PdBr3 [C2/c] by r2SCAN+rVV10 shifted to the HSE06 gap => calculated onset–gap separation (E_onset − E_gap) 0.31 eV, direct absorption edge (α = 10 μm⁻¹) 1.45 eV, direct contribution to the absorption coefficient at 589 nm 69 per μm, ideal PCE at 0.5 μm absorber thickness (direct transitions only) 24.0 %
Y₂FeGa₆ [Fm3̄m] by DFT-r2SCAN => calculated band gap E_g 0.0 eV
Nb₁₀MnRe [I4/mmm] by DFT (LDA) => V/N 16 Å³/atom
V₃Cr₂Ga₂ [C2/m] by DFT-r2SCAN => unsigned quadrupole coupling constant (QCC) of Ga 15.2 MHz, Ga NQR frequency ν_NQR (highest line) 8.13 MHz